{"formula": "BaRhZnIn2", "sg": "P4/mmm", "xc": "r²SCAN", "barium electric field gradient (Vzz) [×10²¹ V/m²]": -0.21, "asymmetry parameter of the electric field gradient at Ba": 0.00, "absolute value of eQV_zz/h at the barium nucleus [MHz]": 1.22, "highest Ba NQR frequency [MHz]": 0.611, "rhodium electric field gradient (Vzz) [×10²¹ V/m²]": -1.32, "asymmetry parameter of the electric field gradient at Rh": 0.00}
{"formula": "orthorhombic Ta2Pd3Se8", "sg": "Pbam", "case": "Ti at the Ta position, in the growth that favours it most", "xc": "r2SCAN with HSE06 band edges", "ΔEf(q = 0) with the Fermi energy at the VBM [eV]": 0.79, "ΔEf(q = -1) with the Fermi energy at the VBM [eV]": 0.90}
{"formula": "tetragonal La2InAl2", "sg": "P4/mbm", "xc": "r²SCAN", "lanthanum electric field gradient (Vzz) [×10²¹ V/m²]": 5.41, "asymmetry parameter of the electric field gradient at La": 0.78, "absolute value of eQV_zz/h at the lanthanum nucleus [MHz]": 27.0, "highest La NQR frequency [MHz]": 5.41, "indium electric field gradient (Vzz) [×10²¹ V/m²]": -3.46, "asymmetry parameter of the electric field gradient at In": 0.00}
{"formula": "tetragonal YGaAl2N4", "sg": "P-42m", "xc": "GW (G₀W₀@PBEsol)", "calculated energy gap [eV]": 3.0}
{"formula": "monoclinic Bi2WO4(TeO3)2", "sg": "C2/c", "case": "Pb at the Bi position", "xc": "HSE06", "remark": "further charges may be stable", "transition level (+1/-1) above Ev [eV]": 0.79, "transition level (+1/-1) below Ec [eV]": 3.12}
{"formula": "rhombohedral In(IO3)3", "sg": "R-3", "xc": "r2SCAN+rVV10", "conduction-band density-of-states effective mass [m0]": 1.0, "effective conduction band density of states (300 K) [cm^-3]": 2.5e+19, "ΔE to next CB [eV]": 0.67, "effective hole mass [m0]": 5.5, "valence-band density-of-states effective mass [m0]": 12, "300 K effective density of valence-band states NV [cm^-3]": 1e+21}
{"formula": "monoclinic Ba5Cr5O14", "sg": "C2/m", "xc": "r2SCAN+U", "m*h,a [m0]": 8.2, "b-axis hole effective mass [m0]": 11}
{"formula": "rhombohedral Sr2CuO2I", "sg": "R-3m", "case": "-2.4% biaxial strain in the (0001) plane, other dimensions held", "xc": "HSE06", "calculated minimum direct band gap [eV]": 4.232, "E_strain [meV/atom]": 11.61, "avg. in-plane stress (+ = tension) [GPa]": -3.235}
{"formula": "tetragonal FeCo8", "sg": "I4/mmm", "case": "-1% uniaxial strain along [100]", "xc": "PET-OMat-S (machine-learned potential)", "volume per atom [Å³/atom]": 11}
{"formula": "NiFeGaO4", "sg": "P4122", "xc": "r2SCAN+U", "modulus of elasticity in shear [GPa]": 85.1, "Young modulus [GPa]": 224, "ν": 0.32, "theoretical density [g/cm³]": 5.71, "B [GPa]": 205, "universal anisotropy index A^U": 0.21}
{"formula": "orthorhombic ZrFe2CP", "sg": "Cmcm", "xc": "r²SCAN", "zirconium electric field gradient (Vzz) [×10²¹ V/m²]": 10.9, "asymmetry parameter of the electric field gradient at Zr": 0.16, "absolute value of eQV_zz/h at the zirconium nucleus [MHz]": 46.4, "highest Zr NQR frequency [MHz]": 13.9, "iron electric field gradient (Vzz) [×10²¹ V/m²]": 1.67, "asymmetry parameter of the electric field gradient at Fe": 0.90}
{"formula": "monoclinic ZrNb3Mn8", "sg": "Cm", "xc": "r²SCAN", "formation enthalpy [eV per atom]": -0.1}
{"formula": "rhombohedral MnSc3Hf3N8", "sg": "R-3m", "xc": "r²SCAN", "largest on-site spin moment (sphere-integrated) [Bohr magnetons]": 2.65}
{"formula": "(010) beta-FeP4 surface", "sg": "C2/c", "case": "top layer FeP2, then 2 P", "xc": "r²SCAN", "surface energy σ [J m⁻²]": 1.6}
{"formula": "orthorhombic Bi2SiO5", "sg": "Cmc2_1", "case": "P at the Si position, in the growth that favours it most", "xc": "r2SCAN with HSE06 band edges", "ΔHf (EF = E_VBM + Eg/2) [eV]": 0.26}
{"formula": "trigonal Sc4Ni2Cu3", "sg": "P-3m1", "xc": "r²SCAN", "incompressibility [GPa]": 99}